DFT results

1. CuRuWTi (P4mm): MACE-MPA-0 (machine-learned potential) lowest Γ-point phonon frequency excluding acoustic modes (imaginary reported as negative) 118.3 1/cm
2. TaAlC2 (R-3m): DFT-PBEsol lowest Γ-point phonon frequency excluding acoustic modes (imaginary reported as negative) 136.2 1/cm, phonon-limited basal-plane resistivity at room temperature 16.91 μΩ-cm, e-ph resistivity at room temperature (I ∥ c) 23.24 μΩ-cm, electron-phonon mass enhancement parameter λ 0.442, 300 K electron mean free path 9.697 nm
3. NbKO3 (P4mm), [100] axis strained uniaxially by +0.8%: r2SCAN+D3(BJ) lowest Γ-point phonon frequency excluding acoustic modes (imaginary reported as negative) -178.8 1/cm, mean high-frequency relative permittivity 5.190, static refractive index n(0) averaged over directions 2.278 [measured: unstrained NbKO3 (Amm2): electronic permittivity 4.5 (single crystal, at 1060 nm, square of refractive index at 1.06 um), refractive index 2.33 (at 633 nm)]
4. CaF2-type CoSi2, [001] axis strained uniaxially by +0.75%: PET-MAD-S 1.6 (machine-learned potential) lowest Γ-point phonon frequency excluding acoustic modes (imaginary reported as negative) 296.3 1/cm
5. Al5Nb3 (P4/mmm): PET-OMat-S (machine-learned potential) lowest Γ-point phonon frequency excluding acoustic modes (imaginary reported as negative) 109.5 1/cm
6. FeCl2 (R-3m): DFT (LDA) lowest Γ-point phonon frequency excluding acoustic modes (imaginary reported as negative) 166.1 1/cm
7. hcp Re, at 2 GPa: EAM (force field) lowest Γ-point phonon frequency excluding acoustic modes (imaginary reported as negative) 126.9 1/cm
8. ScGaO3 (Pm-3m): DFT-r2SCAN lowest Γ-point phonon frequency excluding acoustic modes (imaginary reported as negative) -293.4 1/cm
9. TaPt2Al (P4/mmm): DFT-r2SCAN lowest Γ-point phonon frequency excluding acoustic modes (imaginary reported as negative) 84.50 1/cm
10. NbRuN2 (P-6m2): DFT-r2SCAN lowest Γ-point phonon frequency excluding acoustic modes (imaginary reported as negative) -202.7 1/cm
11. NbTaC (P3m1): PET-OMAD-S (machine-learned potential) lowest Γ-point phonon frequency excluding acoustic modes (imaginary reported as negative) 138.8 1/cm
12. Ti2SrBaO6 (P4/mmm), [001] axis strained uniaxially by -0.75%: DFT-PBE lowest Γ-point phonon frequency excluding acoustic modes (imaginary reported as negative) -189.1 1/cm, mean high-frequency relative permittivity 6.533, static refractive index n(0) averaged over directions 2.556 [measured: Ba0.5Sr0.5TiO3 (alloy, Pm-3m): electronic permittivity 5.72 (298 K, square of refractive index, film deposited at 40% OMR, refractive index squared), refractive index 2.45 (film, at 470 nm, 298 K)]
13. Pb2YNbO6 (Fm-3m): DFT-PBEsol lowest Γ-point phonon frequency excluding acoustic modes (imaginary reported as negative) -195.5 1/cm
14. TaHfN2 (P-6m2), constrained to the HfMoN2 lattice: PET-OMAD-S (machine-learned potential) lowest Γ-point phonon frequency excluding acoustic modes (imaginary reported as negative) 123.0 1/cm
15. Sn2CaSb2 (P-3m1): PET-OMAD-S (machine-learned potential) lowest Γ-point phonon frequency excluding acoustic modes (imaginary reported as negative) 50.26 1/cm
16. AuCuAl (F-43m): SevenNet-0 (machine-learned potential) lowest Γ-point phonon frequency excluding acoustic modes (imaginary reported as negative) 128.2 1/cm